{"formula": "InMgZr", "sg": "P63/mmc, no. 194", "xc": "DFT (r2SCAN)", "elastic constant C11 [GPa]": 156, "elastic constant C12 [GPa]": 50.3, "elastic constant C13 [GPa]": 41.4, "elastic constant C33 [GPa]": 164, "elastic constant C44 [GPa]": 68.5}
{"formula": "DyNa2O6Pu", "sg": "R3, no. 146", "xc": "r2SCAN shifted to the HSE06 gap", "RI (long-wavelength limit)": 2.13, "electronic contribution to the dielectric constant": 4.55, "refractive index at 589 nm": 2.26, "Δn (long-wavelength limit)": 0.000, "birefringence Δn at 589 nm": 0.002, "Abbe value": 11}